First-principles data

Mn3Te4 (P-43m), double counting: fixed, bands: pbesol, kelvin: 600 / PBEsol+DMFT at 600 K with a fixed double counting, paramagnetic / paramagnetic DMFT band gap 0.0 eV / largest screened local moment along one axis from paramagnetic DMFT 4.03 μ_B / largest equal-time local moment along one axis in DMFT 4.13 μ_B
Mn3SiO8 (C2/m), double counting: following, kelvin: 600 / r2SCAN+DMFT at 600 K, paramagnetic / paramagnetic DMFT band gap 1.8 eV / largest screened local moment along one axis from paramagnetic DMFT 2.92 μ_B / largest equal-time local moment along one axis in DMFT 3.11 μ_B
hexagonal TiC$_8$ (titanium carbide) (P6/mmm), double counting: fixed, bands: pbesol, kelvin: 600 / PBEsol+DMFT at 600 K with a fixed double counting, paramagnetic / paramagnetic DMFT band gap 0.0 eV / DMFT mass enhancement 2.99 / Sommerfeld coefficient γ per formula unit from DMFT 24.0 mJ/(mol K²) / largest screened local moment along one axis from paramagnetic DMFT 1.04 μ_B / largest equal-time local moment along one axis in DMFT 1.78 μ_B
tetragonal intermetallic Co$_3$Cu$_5$ (P4/mmm), double counting: fixed, bands: pbesol, kelvin: 600 / PBEsol+DMFT at 600 K with a fixed double counting, paramagnetic / paramagnetic DMFT band gap 0.0 eV / DMFT mass enhancement 1.96 / Sommerfeld coefficient γ per formula unit from DMFT 39.3 mJ/(mol K²) / largest screened local moment along one axis from paramagnetic DMFT 0.74 μ_B / largest equal-time local moment along one axis in DMFT 1.59 μ_B
cubic intermetallic Zr$_2$Co$_3$RhIn$_2$ (Pn$\bar{3}$m), double counting: fixed, bands: r2scan, kelvin: 600 / r2SCAN+DMFT at 600 K with a fixed double counting, paramagnetic / paramagnetic DMFT band gap 0.0 eV / largest screened local moment along one axis from paramagnetic DMFT 0.58 μ_B / largest equal-time local moment along one axis in DMFT 1.48 μ_B
orthorhombic Pr$_2$Ni$_3$Ge$_5$ (praseodymium nickel germanide) (Ibam) / r2SCAN+DMFT at 600 K with a fixed double counting, paramagnetic (remark: 4f levels left out; 4f moments left out) / paramagnetic DMFT band gap 0.0 eV / DMFT mass enhancement 1.12 / Sommerfeld coefficient γ per formula unit from DMFT 7.6 mJ/(mol K²) / largest equal-time local moment along one axis in DMFT 0.99 μ_B / largest screened local moment along one axis from paramagnetic DMFT 0.05 μ_B
Sm4Co3Ga16 (P4/mmm) / PBEsol+DMFT at 600 K with a fixed double counting, paramagnetic (remark: 4f levels left out; 4f moments left out) / paramagnetic DMFT band gap 0.0 eV / DMFT mass enhancement 1.12 / Sommerfeld coefficient γ per formula unit from DMFT 11.1 mJ/(mol K²) / largest equal-time local moment along one axis in DMFT 1.39 μ_B / largest screened local moment along one axis from paramagnetic DMFT 0.08 μ_B
hexagonal Ta$_4$GaC$_3$ (tantalum gallium carbide) (P6$_3$/mmc) / PBEsol+DMFT at 600 K with a fixed double counting, paramagnetic / paramagnetic DMFT band gap 0.0 eV / DMFT mass enhancement 1.05 / Sommerfeld coefficient γ per formula unit from DMFT 5.8 mJ/(mol K²) / DMFT instantaneous local magnetic moment 1.659 μ_B / long-time local moment from DMFT 0.06 μ_B